DFT results

r2SCAN+rVV10 gives PuPbLiCl6 [P-31c] an electron effective mass in the ab plane of 33 mₑ and an electron effective mass along c of 43 mₑ.
r2SCAN+rVV10 gives K2Sc2TeS6 [C2/m] an electron effective mass along the b axis of 2.5 mₑ, an electron effective mass in a direction tilted 13 degrees from the a axis of 3.8 mₑ and a m_e* at 13° from the ab-plane normal of 7.5 mₑ.
r2SCAN+rVV10 gives PaOCl [C2/m] an electron effective mass along the b axis of 1.2 mₑ and an electron effective mass along the a axis of 9.4 mₑ.
r2SCAN meta-GGA gives Hf2Na6O7 [P-1] an electron effective mass at 13° from the c axis of 0.51 mₑ, a m_e* at 12° from b of 0.66 mₑ and a m_e* (7° from a*) of 0.75 mₑ.
r2SCAN meta-GGA predicts that Tl4Si5O12 [C2/c] has an electron effective mass along the b axis of 0.66 mₑ, an electron effective mass along the a axis of 0.90 mₑ and an electron effective mass perpendicular to the ab plane of 9.8 mₑ.
r2SCAN+rVV10 gives PbCdCl4 [C2/m] an electron effective mass at 5° from the c axis of 0.53 mₑ, an electron effective mass along the b axis of 0.58 mₑ and a m_e* (5° from a*) of 1.4 mₑ.
r2SCAN meta-GGA gives SnAgYS4 [Imma] an electron effective mass along the b axis of 0.17 mₑ, an electron effective mass along c of 0.23 mₑ and an electron effective mass along the a axis of 0.27 mₑ.
r2SCAN+rVV10 predicts that C15H9F3O2 [P21] has an electron effective mass along the b axis of 30 mₑ and an electron effective mass in a direction tilted 6 degrees from the a axis of 37 mₑ.
r2SCAN+rVV10 gives C17H16ClN3O2 [P-1] an electron effective mass in a direction tilted 3 degrees from the a axis of 3.9 mₑ, an electron effective mass along a direction 20° from [01−1] of 14 mₑ and an electron effective mass along a direction 4° from [111] of 40 mₑ.
r2SCAN+rVV10 gives C4H6N8O4 [Fdd2] an electron effective mass along the b axis of 7.2 mₑ, an electron effective mass along the a axis of 9.4 mₑ and an electron effective mass along c of 13 mₑ.
r2SCAN+rVV10 predicts that Au2RbCs3Sb2 [Pm] has an electron effective mass along the b axis of 0.45 mₑ, a m_e* (9° from a*) of 0.54 mₑ and an electron effective mass at 9° from the c axis of 0.57 mₑ.
r2SCAN+rVV10 predicts that KTl2BSe3 [P21/m] has an electron effective mass along the b axis of 0.27 mₑ, a m_e* at 14° from the ab-plane normal of 0.76 mₑ and an electron effective mass in a direction tilted 14 degrees from the a axis of 1.8 mₑ.